When Sr₂Ag₂SeTeF₂ (P4mm) is calculated with HSE, the unit cell volume is 173.0 Å³ and the number of formula units Z is 1.
When GeI (P3̄m1) is calculated with r²SCAN+rVV10, the volume of the conventional unit cell is 134.4 Å³ and the number of atoms in the cell is 4.
We ran r²SCAN on cubic CsPbF₃ (Pm3̄m) and found that its volume of the conventional unit cell is 112.9 Å³ and its number of atoms in the cell is 5.
When Sc₅SiSe₄ (I4/m) is calculated with r²SCAN, the volume of the conventional unit cell (20 atoms) is 411.3 Å³.
When rock-salt RbF (Fm-3m) is calculated with PW91, the unit cell volume is 186.6 Å³, the number of atoms in the cell is 8 and the volume per atom is 23.33 Å³.
When CaLaNi2Ge4 (Amm2) is calculated with r²SCAN, the cell volume V is 301.0 Å³, the number of atoms in the cell is 16 and the volume per atom is 18.81 Å³.
When CaCu5-type YCu₅ (P6/mmm) is calculated with GGA-PBE, the unit cell volume (Z = 1) is 90.89 Å³ and the volume per atom is 15.15 Å³.
When ZrCo₂Sb₂ (I4/mmm) is calculated with HSE12 (remark: doubtful: it relaxed to a cell whose proportions differ from the given one's by over 8%), the volume of the unit cell is 185.4 Å³, the number of atoms in the cell is 10 and the volume per atom is 18.54 Å³.
When Zr3WO8 (P-4m2) is calculated with GGA-PBEsol, the conventional cell volume (12 atoms) is 127.7 Å³.
When cubic SrHfO₃ (Pm3̄m) is calculated with MACE-MPA-0 (machine-learned potential), the volume of the conventional unit cell (5 atoms) is 70.98 Å³.
When NaCuC₂O₄ (P1̄) is calculated with HSE, the unit-cell volume is 120.2 Å³, the number of formula units Z is 1 and the volume per atom is 15.02 Å³.
When FePd₃Cu (Cmcm) is calculated with PET-OMat-S (machine-learned potential), the unit cell volume is 282.5 Å³, the number of atoms in the cell is 20 and the volume per atom is 14.12 Å³.
We ran r²SCAN on Zr₄Co₂Al₅ (P2/m) and found that its volume of the conventional unit cell (Z = 1) is 195.6 Å³.
When RbLaPbF6 (P3) is calculated with GGA-PBEsol, the volume of the unit cell (9 atoms) is 143.0 Å³.
We ran r²SCAN+U on hexagonal perovskite RbNiCl₃ and found that its unit cell volume is 251.3 Å³ and its number of formula units Z is 2.
We ran r²SCAN+U on PbNiMnO6 (P312) and found that its volume of the conventional unit cell is 94.77 Å³ and its number of atoms in the cell is 9.